Li₂KCs₃P₂ (Pm), +2.25% [001]/[010] shear strain / AM05 / calculated Eg: 0.99 eV
RuNiCa (Imma) / r2SCAN / calculated Eg: 0.00 eV
EuYAl₆B₈O₂₄ (C2) / HSE06 / calculated Eg: 2.93 eV
K₃YbP₂O₈ (C2/m) / r2SCAN / calculated Eg: 0.85 eV
ZnZrHf (I4mm) / r2SCAN / calculated Eg: 0.00 eV
PbTiSr₂O₆ (R3), cell parameters taken from Sr₂ZrPbO₆ / HSE06 / calculated Eg: 2.81 eV
CuGePS (R3m) / r2SCAN (remark: doubtful: the gap is so narrow that the bands may be crossed or inverted) / calculated Eg: 0.04 eV
HgMgS₂ (I4̄2d) / HSE06 / calculated Eg: 2.30 eV
CoW₂ (101) (I4/mcm), 3.7 Å thick layer / PBEsol / calculated Eg: 0.00 eV
ScIBr (R3m) / HSE06 / calculated Eg: 0.59 eV
BiIn₅Ag₂Ni₂ (P3m1), (0001)-plane biaxial strain: +1.5% / BEEF-vdW / calculated Eg: 0.00 eV
RhBiCl₆ (C2) / rMGGAC / calculated Eg: 1.96 eV
In5AlNAs5 (Cm) / PBEsol / calculated Eg: 0.00 eV
ZnCoRuTa (F4̄3m) / HSE06 (remark: doubtful) / calculated Eg: 0.24 eV
PbMg2O4 (Imma) / HSE06 / calculated Eg: 2.54 eV
Cu₄Pt₅W (101) (P4/mmm), 10.9 Å thick layer / r2SCAN / calculated Eg: 0.00 eV
Sn₂ZrS₅Se (P3m1), (0001)-plane biaxial strain: -1.6% / LDA+SOC / calculated Eg: 0.21 eV
Hg₂Mg₃Te₅ (R3m) / HSE06 / calculated Eg: 1.18 eV
Pt₄Zr₄SiGe₃ (Pm) / r2SCAN / calculated Eg: 0.00 eV
AlBiSr₂Se₅ (Cmc2₁) / HSE06 / calculated Eg: 2.36 eV
rhombohedral lithium metaniobate (R3c), (112̄0)-plane biaxial strain: -0.5% / DD-r2SCANH / calculated Eg: 5.83 eV [experiment: unstrained LiNbO3 (R3c): band gap 4.0 eV (approximate value)]
TiRbCl₄ (C2/c) / HSE06 / calculated Eg: 2.69 eV
Sn₃PbPt₂ (Pn3̄m) / r2SCAN / calculated Eg: 0.00 eV
Ti₅S₈ (Cm) / HSE06 / calculated Eg: 0.00 eV